DFT results

Cr3Fe3SiAs2 (P-62m) by r2SCAN meta-GGA => states at the Fermi level 0.58 per eV per atom
K2CN2 (C2/m) by RPA@r²SCAN => energy of formation -0.5 eV/atom
amorphous FeCoTiB (atomic ratio Fe:Co:Ti:B = 46:13:10:31) by r2SCAN meta-GGA (remark: a learned potential made the glass) => harmonic heat capacity (500 K) 0.554 J/(g K), harmonic heat capacity (600 K) 0.567 J/(g K)
Ag₄TeO₄S (P2₁3), C(S), substituted fraction x = 1/4 by DFT (PBEsol) (remark: doubtful) => substitution energy 3.5 eV
vertical CdCl₂/CdI₂ heterostructure of monolayers by HSE06 with r²SCAN's spin-orbit shift => theoretical lower sheet's gap 3.12 eV, theoretical upper sheet's gap 5.39 eV
UV₂O₆ (P3̄1m) by r²SCANh => energy of formation -3.1 eV/atom
Hf₂Ni₄ZnIn (P3̄m1) by r2SCAN meta-GGA => interband ε2 (0.5 eV) 44, interband ε2 (0.75 eV) 31, interband ε2 (1 eV) 23, interband ε2 (1.25 eV) 23, interband ε2 (1.5 eV) 19, interband ε2 (2 eV) 13
SrCaPtAg (F4̄3m) by r2SCAN meta-GGA => mean Bader basin volume (Sr) 18.3 Å³, mean Bader basin volume (Ca) 14.5 Å³, mean Bader basin volume (Pt) 36.0 Å³, mean Bader basin volume (Ag) 29.6 Å³
ordered Mg₀.₅Cd₀.₅Se (Cm) by HSE06 hybrid DFT => volume 28 Å³/atom
CaZnFe(AsO₄)₂(O₂) (P1̄) by r²SCAN+U => mean phonon frequency (Ca) 168 cm-1, mean phonon frequency (Zn) 168 cm-1, mean phonon frequency (Fe) 238 cm-1, mean phonon frequency (As) 324 cm-1, mean phonon frequency (O) 455 cm-1
Ba₃Ag₈ (C2/m) by r2SCAN meta-GGA => net moment 0.0 μB/atom
InCrTe4 (C2/m) by r²SCAN+rVV10 => net moment 0.0 μB/atom
stannite Cu₂CdSnSe₄, V(Cu), at the chemical potential limit most favorable to the defect by r²SCAN with HSE06 band edges => formation energy with Fermi level at valence band top (charge 0) 0.65 eV, formation energy with Fermi level at valence band top (charge -1) 0.69 eV
Sr3GdRhO6 (R-3c) by r2SCAN meta-GGA => effective density of valence states at 300 K 1.3e+20 per cm³, distance to the next valence band of its spin 0.03 eV, distance to the valence top of the other spin 0.04 eV
Bi₈Se₉ (R3̄m) by r²SCAN + spin-orbit coupling (remark: The undoped crystal's own electrons and holes change the coefficient by 10 μV/K or more up to 10²⁰ per cm³ at 300 K, up to 10²⁰ at 600 K and up to 10²⁰ at 900 K, and the second set's often at heavier doping and lower temperature too. Those values, of which some even have their sign reversed, hang on the overlap, and on giving electrons and holes the same relaxation time. r2SCAN can close a real gap. HSE06 gives these bands no gap) => undoped Seebeck coefficient (a, 300 K) 24 μV/K, undoped Seebeck coefficient (a, 600 K) -3 μV/K, undoped Seebeck coefficient (a, 900 K) -31 μV/K
Hf₂AuAl (P4/mmm) by r2SCAN meta-GGA => width of hyperbolic range 0.00 eV, mean interband ε2 from 800 to 2500 nm 38
TiZrS (Pnnm), random substitutional alloy by r2SCAN meta-GGA => mixing energy 44.4 meV/atom, interaction parameter 0.267 eV per shared site, density 5.66 g/cm³, volume above Vegard's law 1.1 %
GeSbSe (C2/m) by HSE06 hybrid DFT => theoretical least direct gap 1.13 eV, theoretical band gap with spin-orbit coupling 0.53 eV
Y₂V₂Co₁₅ (R3̄m) by r2SCAN meta-GGA => energy of formation -0.1 eV/atom
TaNb2Mo2Rh (I4mm) by optB88-vdW => density of states within about 0.4 eV of the Fermi level 0.712 states/eV per atom
Ag0.492Rh0.508 (Fm-3m), random alloy by r2SCAN meta-GGA => mean nearest neighbour distances (Ag–Ag) 2.80 Å, mean nearest neighbour distances (Ag–Rh) 2.82 Å, mean nearest neighbour distances (Rh–Rh) 2.73 Å
ordered Mg₀.₅Zn₀.₅SnAs₂ (I4̄), Sb(Sn), at (0, 0, 0.5) on the 2b Wyckoff position by r²SCAN+rVV10 with HSE06 band edges => transition level above valence band (+1/0) 0.97 eV, transition level below conduction band (+1/0) 0.01 eV
AgAlSiSe4 (I-4) by r²SCAN+rVV10 => hole mass (in the ab plane) 0.94 m_e, hole mass (along c) 1.6 m_e
Fm-3m Pt(111) on P4/mmm NbRu(101) by r²SCAN+rVV10 => work of separation 5.26 J/m², shortest distance across 2.55 Å, contact potential 1.30 eV